DFT results

- B5AlP5As (P3m1), -3% [11-20] uniaxial strain: GFN1-xTB (tight binding) computed lowest direct bandgap 0.467 eV
- SbS2 (C2), with the lattice vectors of AsS2: DSH computed lowest direct bandgap 1.723 eV
- YSi2TaSe8 (I-4m2): HSE06 computed lowest direct bandgap 1.225 eV, directionally averaged hole effective mass (harmonic mean) 0.843 mₑ
- ScKS2 (R-3m): r²SCAN computed lowest direct bandgap 2.868 eV
- ScSiGeTaO8 (I-4m2), +1.6% biaxial strain in the (001) plane: r²SCAN computed lowest direct bandgap 4.446 eV
- C18H14O2Se2 (P-1), biaxially strained by +3% in the (001) plane, cell otherwise fixed: HSE06+D3 computed lowest direct bandgap 1.771 eV, ΔE vs. the undeformed cell 0.798 meV per atom, mean in-plane normal stress in the tension-positive convention 0.639 GPa
- MgCdZnSe3 (P3m1): PBEsol computed lowest direct bandgap 0.983 eV
- KCuTe (P-6m2), (11-20) surface, 6.6 Å film: HLE16 computed lowest direct bandgap 2.559 eV
- ordered In0.25Al0.75Sb (11-20) surface (R3m), 4.4 Å thick film: LDA computed lowest direct bandgap 1.500 eV
- 2H delafossite CuYO2, biaxially strained by +1.6% in the (10-10) plane, cell otherwise fixed: PBE0 computed lowest direct bandgap 4.883 eV
- rhombohedral MoLu6O12, -1% [0001] uniaxial strain: HSE06 computed lowest direct bandgap 3.456 eV
- ordered ZnSi0.75Ge0.25N2 (P1), pressure: 3 GPa: r2SCAN+SOC computed lowest direct bandgap 3.723 eV
- Na2Pd3O4 (Immm), -1% uniaxial strain along [001]: PBEsol computed lowest direct bandgap 0.382 eV
- Zn3CaBa2O3S3 (R3): r2SCAN+D3(BJ) computed lowest direct bandgap 3.009 eV
- Cs2SF4Cl2 (I4/m), with the lattice vectors of Cs2SeF4Cl2: PBEsol computed lowest direct bandgap 2.324 eV
- B2NP (P-4m2): evGW0@r2SCAN computed lowest direct bandgap 2.439 eV